Simulation summary

h-BN (space group P63/mmc) by r2SCAN+rVV10 → mh (∥ ab) 0.90 m0, c-axis hole mass mh,c 12 m0
LiYI₂Br₂ (space group P2/m, monoclinic) by LDA (remark: doubtful: it includes the strain energy of another functional's geometry) → ΔE_mix vs. P2/m LiYI₄ and P2/m LiYBr₄ 1.922 meV per atom
Ag₂MnSeO₆ (space group R3, rhombohedral) by PBE0-1/3 → net magnetic moment μ 0.30 Bohr magnetons per atom
BaBi₂Al₂O₇ (space group R32, rhombohedral), -3% uniaxial strain along [0001], other dimensions held by r2SCAN → energy difference ΔE with respect to the unstrained lattice 4.916 meV per atom, uniaxial stress (tension positive) -2.652 GPa
Pd3Hg (space group I4/mmm) by HSE12s → density of states N(E) averaged over approximately EF ± 0.2 eV 0.328 states/eV per atom, average Fermi velocity 4.819 10⁵ m/s
Co₉FeO₂₀ (space group P1̄, triclinic) by HSE06 → magnitude of the largest Fe magnetic moment within atomic spheres 3.35 μ_B, magnitude of the largest Co magnetic moment within atomic spheres 1.04 μ_B, magnitude of the largest O magnetic moment within atomic spheres 0.12 μ_B
In₃Ga₄PAs₆ (space group Cm, monoclinic), germanium-on-arsenic substitution (GeAs) (site 5 of 6), 16.7% Ge by r2SCAN (remark: doubtful: the k-mesh, or the interpolation on it, may be too coarse) → mean dopant–neighbour distance over the 4 closest atoms 2.571 Å
SrHg₄Ge₃ (space group P4/mmm, tetragonal) by PBEsol+D3(BJ) → average volume per atom 22.8 A^3/atom
CaCuBi (space group P6₃mc, hexagonal) by MACE-MPA-0 (machine-learned potential) → E_f -0.48 eV atom⁻¹
In₂S₃ (space group I4₁md, tetragonal), mobile electrons by r2SCAN with spin–orbit coupling → thermopower at 600 K for a doping level of 1e+18 cm⁻³ -435 μV K⁻¹, thermopower at 600 K for a doping level of 1e+19 cm⁻³ -242 μV K⁻¹, thermopower at 600 K for a doping level of 1e+20 cm⁻³ -89 μV K⁻¹
NiPtZn₆ (space group P4/mmm, tetragonal), 1 + 1 superlattice by optB88-vdW → average volume per atom 13.4 A^3/atom
half-Heusler YNiBi (space group F-43m) by r2SCAN → bandgap at 300 K computed with the r²SCAN functional 0.25 eV
Ta₂NiZn₃ (space group P6₃/mmc, hexagonal) by r2SCAN → net magnetic moment μ 0.21 Bohr magnetons per atom
B2NP (space group I-42d) by DSH → computed bandgap energy 3.47 eV
La6AsSe3S2 (space group C2/m) by r2SCAN+rVV10 → average volume of lanthanum atoms by Bader partitioning 23.1 Å3, average volume of arsenic atoms by Bader partitioning 33.3 Å3, average volume of selenium atoms by Bader partitioning 33.0 Å3, average volume of sulfur atoms by Bader partitioning 28.6 Å3
In2SeS (space group R3m) by MACE-MPA-0 (machine-learned potential) → E_f -0.44 eV atom⁻¹